| formula | symmetry | theory | result |
|---|---|---|---|
| β-tridymite SiO2 | - | DFT-PBE | volume of the unit cell (12 atoms) 207.6 Å³; volume per atom 17.30 Å³ |
| NaCaLaH6 | P3 | DFT-r2SCAN | unit cell volume 114.1 Å³; number of atoms in the cell 9 |
| Rb2AgF5 | P4/mmm | DFT-r2SCAN | unit-cell volume (8 atoms) 157.0 Å³ |
| Ba2ScNbO6 (barium scandium niobium oxide) | P4/mmm, No. 123 | DFT-r2SCAN | cell volume V 140.7 Å³; number of formula units Z 1; volume per atom 14.07 Å³ |
| MgMoN2 | P63/mmc | PET-OMAD-S (machine-learned potential) | unit-cell volume (Z = 2) 76.55 Å³ |
| Ni3Al4O9 (nickel aluminum oxide) | C2/m, No. 12 | DFT-r2SCAN | unit cell volume (Z = 4) 593.9 Å³; volume per atom 9.280 Å³ |
| InAlN2 (indium aluminum nitride) | P3m1, No. 156 | DFT-PBEsol | cell volume V (12 atoms) 154.9 Å³; volume per atom 12.91 Å³ |
| MoSeS | P3m1, No. 156 | optB86b-vdW | unit cell volume (12 atoms) 230.4 Å³; volume per atom 19.20 Å³ |
| Cs2CoS2F | P-3m1 | PET-OMAD-S (machine-learned potential) | volume of the unit cell 125.9 Å³; number of formula units Z 1 |
| GaCdON | P-3m1, No. 164 | DFT-r2SCAN | volume of the unit cell 100.2 Å³; number of atoms in the cell 8; volume per atom 12.52 Å³ |
| Ag2MgSnCl6 (silver magnesium tin chloride) | R3, No. 146 | DFT-HSE06 | unit cell volume (hexagonal axes) 754.0 Å³; number of atoms in the cell 30 |
| rock salt WC | - | rev-vdW-DF2 | cell volume (Z = 4) 83.61 Å³ |
| K2P4O11 | P1 | DFT-r2SCAN | unit cell volume 264.4 Å³; number of atoms in the cell 17; volume per atom 15.55 Å³ |
| 2H-WTe2 | P63/mmc | rev-vdW-DF2 | unit-cell volume (6 atoms) 154.8 Å³; volume per atom 25.79 Å³ |
| MoNi5 | P-62m | DFT-PBEsol | conventional cell volume (Z = 1) 66.48 Å³; volume per atom 11.08 Å³ |
| Sr4Au4As3P | Imm2 | DFT-HSE06 | volume of the conventional unit cell (24 atoms) 628.9 Å³ |
| CdY4Zn2Al intermetallic | R-3m, No. 166 | r2SCAN+D3(BJ) | unit cell volume (hexagonal axes) 560.8 Å³; number of formula units Z 3 |
| TlScF6 (thallium scandium fluoride) | R-3, No. 148 | r2SCAN+rVV10 | volume of the unit cell (hexagonal axes, 24 atoms) 343.2 Å³ |
| Mg2SrAs2O8 | R-3, No. 148 | DFT-r2SCAN | unit cell volume (hexagonal axes) 472.6 Å³; number of formula units Z 3; volume per atom 12.12 Å³ |
| SnMg2GeS6 | R3, No. 146 | DFT-PBEsol | unit cell volume (hexagonal axes) 594.0 Å³; number of formula units Z 3 |
| K2CdNp3O12 (potassium cadmium neptunium oxide) | P-1, No. 2 | r2SCAN+U | cell volume V 339.7 Å³; number of formula units Z 1 |
| NiAs-type MgSe | - | DFT-PBE | unit cell volume (Z = 2) 83.71 Å³ |
| TaGa2Co | F222 | DFT-r2SCAN | unit cell volume (Z = 4) 227.7 Å³ |
| Nb4VGa3 intermetallic | I4/mcm, No. 140 | SevenNet-0 (machine-learned potential) | cell volume V 529.8 Å³; number of atoms in the cell 32 |
| Mg3AsP | P21/m, No. 11 | r2SCAN+rVV10 | cell volume 243.8 Å³; number of formula units Z 2 |
| C | R-3, No. 148 | CHGNet 0.3.0 (machine-learned potential) | cell volume V (hexagonal axes, 24 atoms) 137.8 Å³ |
| 27R-SiC | R3m | DFT-PBE | cell volume (hexagonal axes, 54 atoms) 566.8 Å³ |
| YScCl6 | R3 | r2SCAN+rVV10 | cell volume V (hexagonal axes, Z = 3) 662.9 Å³; volume per atom 27.62 Å³ |
| Cu2CoSe4 (copper cobalt selenide) | Imma, No. 74 | DFT-r2SCAN | unit cell volume 516.3 Å³; number of formula units Z 4 |
| Sc4AlN5 (scandium aluminum nitride) | Immm, No. 71 | DFT-PBEsol | unit cell volume 213.5 Å³; number of formula units Z 2 |
| pyroxene-type FeGeO3 | - | r2SCAN+U | conventional cell volume 459.2 Å³; number of atoms in the cell 40 |
| GaTa3N6 (gallium tantalum nitride) | P4/nmm, No. 129 | DFT-r2SCAN | unit cell volume 309.8 Å³; number of formula units Z 2 |